Al2 In2 P1 Sb3 [No. 115]
functional: GGA-PBEsol
frequency of the lowest Γ-point optical mode (negative values denote imaginary frequencies): 44.05 1/cm

Mo3 S4 Se2 [No. 156]
functional: rVV10
frequency of the lowest Γ-point optical mode (negative values denote imaginary frequencies): 22.27 1/cm

C1 N1 [No. 58], (010) plane strained biaxially by -3%
functional: GGA-PBEsol
frequency of the lowest Γ-point optical mode (negative values denote imaginary frequencies): 341.5 1/cm

Cd1 Pb3 S4 [No. 25]
functional: PET-OMat-S (machine-learned potential)
frequency of the lowest Γ-point optical mode (negative values denote imaginary frequencies): 31.79 1/cm

In1 O6 Rb3 Tl2 [No. 12]
functional: MACE-MPA-0 (machine-learned potential)
frequency of the lowest Γ-point optical mode (negative values denote imaginary frequencies): 62.43 1/cm

As2 Si1 Zn1 [No. 160], external pressure of 3 GPa
functional: r²SCAN
frequency of the lowest Γ-point optical mode (negative values denote imaginary frequencies): 64.24 1/cm

La1 Li1 S1 Te1 [No. 166], (10-10) plane strained biaxially by -0.75%
functional: HSE12s
frequency of the lowest Γ-point optical mode (negative values denote imaginary frequencies): 53.53 1/cm

Au1 Ba2 Cu1 O4 [No. 123], (100) plane strained biaxially by -2%
functional: HSE
remark: doubtful: the cells may be in different spin or electronic states, so their differences needn't come from the stated change
frequency of the lowest Γ-point optical mode (negative values denote imaginary frequencies): 75.52 1/cm

Sb2 Se5 [No. 43]
functional: GGA-PBEsol
frequency of the lowest Γ-point optical mode (negative values denote imaginary frequencies): 10.64 1/cm

Ga2 Te3 [No. 109], biaxially strained by +1.5% in the (001) plane, cell otherwise fixed
functional: r²SCAN
frequency of the lowest Γ-point optical mode (negative values denote imaginary frequencies): 31.94 1/cm
average ε∞: 6.854
directionally averaged long-wavelength refractive index: 2.618

ordered GaTe0.75Se0.25 [No. 156], external pressure of 3 GPa
functional: r²SCAN+D3(BJ)
frequency of the lowest Γ-point optical mode (negative values denote imaginary frequencies): 26.45 1/cm

Ba1 Ca1 In2 N2 [No. 74], constrained to the BaSrIn2N2 lattice
functional: PET-OMAD-S (machine-learned potential)
frequency of the lowest Γ-point optical mode (negative values denote imaginary frequencies): -156.8 1/cm

3R-TaS2
functional: HSE06+D3(BJ)
frequency of the lowest Γ-point optical mode (negative values denote imaginary frequencies): 248.5 1/cm

Al1 Ga1 In1 P3 [No. 20]
functional: r²SCAN
frequency of the lowest Γ-point optical mode (negative values denote imaginary frequencies): 76.50 1/cm
average lattice thermal conductivity at 300 K: 28.89 W/m·K
Tr(κL)/3 at 300 K with zero isotopic mass variance: 29.16 W/m·K

AgIn [C2/m]
functional: GGA-PBEsol
frequency of the lowest Γ-point optical mode (negative values denote imaginary frequencies): 66.13 1/cm

Mn5 Ru1 [No. 65]
functional: GGA-PBEsol
remark: doubtful
frequency of the lowest Γ-point optical mode (negative values denote imaginary frequencies): 148.8 1/cm